Calculated properties

## monoclinic CsTiTaO5 (C2/m)
r2SCAN meta-GGA results
unit cell volume: 502.4 Å³
number of formula units Z: 4

## hexagonal ZrZnIn (P63/mmc)
GGA-PBEsol results
cell volume: 113.4 Å³
number of formula units Z: 2

## monoclinic LiYCl4 (C2/m)
r2SCAN+D3(BJ) results
unit cell volume (12 atoms): 298.7 Å³

## rhombohedral InSiP (R3m)
BLYP results
unit cell volume (hexagonal axes): 460.5 Å³
number of atoms in the cell: 18

## tetragonal Sc2NiPt (P4/mmm)
r2SCAN meta-GGA results
volume of the conventional unit cell: 66.72 Å³
number of atoms in the cell: 4

## triclinic C5H9NSe3S (P1)
rVV10 results
unit cell volume: 247.4 Å³
number of formula units Z: 1
volume per atom: 13.02 Å³

## La2EuCaMg2 (I4/mmm)
GGA-PBEsol results
unit cell volume: 791.6 Å³
number of atoms in the cell: 24
volume per atom: 32.98 Å³

## rock-salt rubidium hydride
revPBE+D3(BJ) results
cell volume V: 217.0 Å³
number of atoms in the cell: 8
volume per atom: 27.12 Å³

## orthorhombic WVSi2 (Pmc21)
GGA-PBE results
volume of the conventional unit cell: 111.0 Å³
number of formula units Z: 2
volume per atom: 13.87 Å³

## hexagonal molybdenum mononitride (P63/mmc)
r2SCAN+D3(BJ) results
unit cell volume: 79.10 Å³
number of formula units Z: 4
volume per atom: 9.887 Å³

## Mg2CdHgSe4 (I-4)
SevenNet-0 (machine-learned potential) results
cell volume: 459.0 Å³
number of formula units Z: 2

## Ba2Sr4Ca3 (Fmmm)
r2SCAN meta-GGA results
conventional cell volume (36 atoms): 2013 Å³